Formula, Space group, Method, Remark, Result
YSm2Mg, P4mm, HSE06, -, conventional cell volume (4 atoms) 151.0 Å³; volume per atom 37.76 Å³
BaGa2Sn2, I4/mmm, r2SCAN, -, unit-cell volume 276.8 Å³; number of atoms in the cell 10
InCdRbBr6, P312, PBEsol, -, cell volume 324.7 Å³; number of atoms in the cell 9
GeSe, P3m1, rVV10, -, cell volume V (2 atoms) 54.20 Å³
VZrGe, I4/mmm, PET-MAD-S 1.6 (machine-learned potential), -, unit cell volume 203.4 Å³; number of formula units Z 4
GaAuSe2, P3m1, PET-OMat-S (machine-learned potential), -, unit cell volume (Z = 1) 105.7 Å³
Ta2TiZrSi2, Amm2, LDA, -, unit cell volume 194.5 Å³; number of formula units Z 2; volume per atom 16.21 Å³
Zn2AlMg5, Amm2, SevenNet-l3i5 (machine-learned potential), -, volume of the conventional unit cell (16 atoms) 312.4 Å³
SnTaS2Se2, P3m1, PBE+D3(BJ), -, unit cell volume 129.0 Å³; number of formula units Z 1; volume per atom 21.50 Å³
CrHf2N, P6_3/mmc, PET-OMat-S (machine-learned potential), not the ground state, unit cell volume 123.6 Å³; number of atoms in the cell 8; volume per atom 15.45 Å³
ferroferric oxide, I4_1md, r2SCAN, -, volume of the unit cell (Z = 4) 293.2 Å³
Ca3Bi3As2PSe2S, P1, r2SCAN, -, unit cell volume 317.2 Å³; number of atoms in the cell 12
Te2Ta2O9, Fdd2, PBEsol, -, unit cell volume 1439 Å³; number of atoms in the cell 104
Sn2Mg5O7, C2/m, r2SCAN, -, cell volume V 347.6 Å³; number of formula units Z 2
InAlLa2Ba4O2, I4/mmm, MACE-MPA-0 (machine-learned potential), -, unit cell volume (20 atoms) 606.0 Å³
C14H28Cu2O20, P-1, r2SCAN+rVV10, -, unit cell volume 524.8 Å³; number of atoms in the cell 64
Mo2SSe3, P-1, rVV10, -, volume of the unit cell 256.5 Å³; number of atoms in the cell 12
MgHg4S5, R-3m, r2SCAN, -, "unit cell volume (hexagonal axes, 30 atoms) 613.2 Å³"
Zn3LiNaTe4, P-43m, rSCAN, -, cell volume 248.7 Å³; number of atoms in the cell 9; volume per atom 27.63 Å³
W2CoPt9, P4/mmm, HISS, -, volume of the conventional unit cell (Z = 1) 178.3 Å³
SrAg2S2, P-3m1, r2SCAN, -, volume of the conventional unit cell 111.5 Å³; number of formula units Z 1
MoTiS3Te, P3m1, PBE+D3(BJ), -, conventional cell volume 115.1 Å³; number of formula units Z 1
RuNi2Y8, C2/m, r2SCAN, -, volume of the conventional unit cell 550.7 Å³; number of atoms in the cell 22
Cs3SbF6, R3, r2SCAN, -, conventional cell volume (hexagonal axes) 706.8 Å³; number of formula units Z 3